First-principles data

| Crystal | Space group | Theory | S_vib at 50 K [J/(mol K)] | S_vib at 100 K [J/(mol K)] | S_vib at 200 K [J/(mol K)] | S_vib at 298 K [J/(mol K)] | S_vib at 600 K [J/(mol K)] | S_vib at 1000 K [J/(mol K)] |
|---|---|---|---|---|---|---|---|---|
| H6O2KAlF6 | Pa-3, cubic | DFT-r2SCAN | 22 | 72 | 170 | 250 | 432 | 594 |
| InSbSe | Cm | r2SCAN+rVV10 | 26.4 | 57.9 | 102.0 | 130.2 | 181.5 | 219.6 |
| GaInZnTeSe3 | P1, triclinic | r2SCAN+rVV10 | 42.7 | 108.5 | 206.5 | 271.6 | 390.6 | 479.5 |
| Ag2SrBaTe2F2 | P4mm, tetragonal | DFT-r2SCAN | 64.8 | 152.0 | 270.4 | 345.6 | 482.4 | 584.0 |
| K2C2O4 | Pbam, orthorhombic | DFT-r2SCAN | 18.4 | 62.4 | 132.0 | 182.4 | 288.8 | 379.2 |
| Ag3RbSe2 | C2/m, monoclinic | DFT-r2SCAN | 73.2 | 150.6 | 246.0 | 303.6 | 407.4 | 483.6 |
| Ti2ZrPb3O9 | Pmm2, orthorhombic | DFT-r2SCAN | 52 | 132 | 278 | 390 | 622 | 807 |
| Sn2Ni2NbSc | R3m, rhombohedral | DFT-r2SCAN | 11.4 | 51.0 | 126.6 | 180.0 | 280.8 | 356.4 |